Compound; Space group; Case; Method; Remark; Result
cubic boron arsenide (110)/tetragonal InGaAs2 (112) [zincblende (110)] heterojunction; -; -; r2SCAN+rVV10 with HSE06 band edges; -; "band offset VBM(BAs) − VBM(InGaAs2) 0.32 eV; band offset CBM(BAs) − CBM(InGaAs2) 1.52 eV"
orthorhombic In3P2Sb(110) surface; Cmc21; 8.4 Å thick layer; HSE06; -; computed direct band gap 1.903 eV
tetragonal YFe2GeP; I4mm; -; r2SCAN; -; "m(Fe) 2.57 μ_B; m(Ge) -0.05 μ_B"
tetragonal zinc indium selenide (ZnIn2Se4); P-42m; -; HSE06; -; direction-averaged hole mass mh (harmonic mean) 0.356 mₑ
Pd6Au3In; P21/m; -; r2SCAN; -; "zz component of the In electric-field-gradient tensor in its principal axis system 3.82 ×10²¹ V/m²; In quadrupolar asymmetry parameter ηQ 0.67; size of the In NMR quadrupolar coupling CQ 71.3 MHz; highest pure quadrupole resonance frequency of indium 11.4 MHz"
tetragonal ZnInAlTe4; I-4; -; r2SCAN; signs depend on the cell's orientation; "NLO coefficient d14 -65.9 pm/V; NLO coefficient d31 1.04 pm/V"
rhombohedral MgWO3(TeO3); R3; -; r2SCAN+rVV10; -; "2p-projected electron count per O site in the occupied bands 5.0; band center ε_2p − E_VBM of occupied O states -2.60 eV"
BaMg2AuZn; I4mm; -; MS-B86bl; doubtful: it includes the strain energy of another functional's geometry; formation enthalpy -0.4 eV per atom
P; P-3m1; -; r2SCAN+rVV10; -; "phonon free energy at 50 K 53 meV atom⁻¹; phonon free energy at 100 K 51 meV atom⁻¹; phonon free energy at 200 K 39 meV atom⁻¹; phonon free energy at 298 K 19 meV atom⁻¹; phonon free energy at 600 K -82 meV atom⁻¹; phonon free energy at 1000 K -273 meV atom⁻¹"
rhombohedral Ra2EuBiO6; R-3; -; r2SCAN; -; net spin moment 0.0 μB per atom
8-MnP4; C2/c; Pt on Mn's site; a hydrogen-like model (on r2SCAN's band mass); a hydrogen-like estimate; acceptor level position above Ev 0.05 eV
trigonal Zr6ON2; P-31m; -; r2SCAN; -; incompressibility 170 GPa